bcc Ta(110)/hexagonal Mg₃BN₃(101̄0) Schottky contact | r2SCAN+rVV10 with HSE06 band edges (remark: this method failed a lab check: a barrier's change between two metals on one substrate) | electron injection barrier: 0.67 eV | hole injection barrier: 1.91 eV
TaFeAs (F4̄3m, No. 216) | Meep, on r2SCAN with the gap of HSE06 | wire-grid polarizer extinction ratio at 365 nm: 52.4 dB | optical transmission through the wire-grid polarizer (WGP) at 365 nm: 40 %